Zr₃CuAl₃Ge₂ (P6̄2m) was studied in r2SCAN meta-GGA, where its bulk modulus K equals 129 GPa. ZrZn₂Ga (P6₃/mmc) was studied in DFT (PBEsol), where its mean atomic volume equals 16.5 Å3/atom.